Values from experiment

Researchers measured Zr (P63/mmc, α, A3) and found that its Sommerfeld coefficient is 2.8 mJ/(mol K²).
Researchers measured Pd0.9970Ni0.0030 and found that its Sommerfeld coefficient is 9.9 mJ/(mol K²).
Researchers measured Mg2Si0.2Sn0.8 (polycrystal, 1.8e+20 carriers per cm³, n-type, Sb-doped, Mg excess) and found that its Sommerfeld coefficient is 0.53 mJ/(mol K²).
Researchers measured CeCoIn5 (normal state, extrapolated to 0 K) and found that its Sommerfeld coefficient is 350 mJ/(mol K²).
Researchers measured Ti (low temperature) and found that its Sommerfeld coefficient is 3.3 mJ/(mol K²).
Researchers measured UPt3 and found that its Sommerfeld coefficient is 424 mJ/(mol K²).
Researchers measured Fe0.32Pt0.68 and found that its Sommerfeld coefficient is 9 mJ/(mol K²).
Researchers measured Pt0.72Fe0.28 and found that its Sommerfeld coefficient is 2.8 mJ/(mol K²).
Researchers measured TiRh3 and found that its Sommerfeld coefficient is 11 mJ/(mol K²).
When WRe3 (I-43m, α-Mn type) is measured, the Sommerfeld coefficient is 17 mJ/(mol K²).
When URu2Si2 (I4/mmm, ThCr2Si2 type, ordered state) is measured, the Sommerfeld coefficient is 50 mJ/(mol K²).
Researchers measured YbGa1.31Si0.69 (P6/mmm, polycrystal, AlB2 type, normal state) and found that its Sommerfeld coefficient is 8.1 mJ/(mol K²).